Simulation summary

## Pb₃SnSTeSe₂ (space group Pmm2, #25)
HSE06 results
remark: doubtful: it includes the strain energy of another functional's geometry
formation energy referenced to the Pmm2 phases of SnPb₃STe₃ and SnPb₃SSe₃: 6.366 meV per atom